DFT results

r²SCAN+U and PBEsol+U predicts that monoclinic Sr3Ti2MoO9 (C2/m) has a frequency of the most intense IR-active phonon of 283 cm-1, a band strength A of the most intense IR absorption of 3827 km/mol, a sum of infrared (IR) band intensities of 27788 km/mol and a maximum polar-mode LO frequency ωLO of 817 cm-1.

r2SCAN meta-GGA predicts that tetragonal Ti2Cu3 (P4/nmm) has a maximum local spin magnetic moment μ_spin within a sphere of 0.41 μB.

r²SCAN+rVV10 predicts that rhombohedral Yb2(C3H2O6)3·6H2O (R32) has a B0 of 43 GPa.

HSE06 hybrid DFT predicts that monoclinic CsSiHTeSe (Cm) has a theoretical Eg (direct) of 2.08 eV, a theoretical Eg^SOC of 1.89 eV and a theoretical Eg^dir (with SOC) of 2.06 eV.

r2SCAN meta-GGA predicts that tetragonal Y2FeRuSi2 (P-4m2) has a Fe–Si nearest-neighbor distance of 2.44 Å, a Ru–Si nearest-neighbor distance of 2.44 Å and an Y–Si nearest-neighbor distance of 2.95 Å.

r2SCAN meta-GGA predicts that monoclinic Sc4PNS2 (P2/m) has a reflectance at a wavelength of 450 nm of 27 %, a reflectance at a wavelength of 550 nm of 22 %, a reflectance at a wavelength of 633 nm of 20 % and a reflectance at a wavelength of 650 nm of 21 %.

r²SCAN+rVV10 predicts that monoclinic Cs4HBr2Cl (P2/m) has an energy spacing of the two uppermost valence bands of 1.69 eV.

r²SCAN+rVV10 predicts that monoclinic La5Si5I3 (C2/m) has an occupation n_5p per I atom of 5.2 and a mean energy of the filled iodine 5p states measured from the Fermi level of -4.44 eV.

r2SCAN meta-GGA predicts that Ag2MnSnS4 (Pmn21) has an a-axis hole effective mass of 1.0 mₑ, a hole effective mass along the b axis of 2.6 mₑ and an effective hole mass along the crystallographic c axis of 3.7 mₑ.

r²SCAN+rVV10 predicts that MnSb(10-10) [P63/mmc] covered by TaN(10-10) [P-6m2] has a work of interfacial separation of 0.49 J/m^2, a minimum atom–atom distance between film and substrate of 3.15 Å and a contact potential difference of 0.87 eV.

r²SCAN with HSE06 band edges predicts that a ScNi/3C-SiC(110) stack (remark: this method failed its lab check) has an n-type SBH of 0.31 eV and a p-type SBH of 1.91 eV.

r2SCAN meta-GGA predicts that trigonal BaZn2F6 (P-31m) has a static dielectric constant ε0 of 9.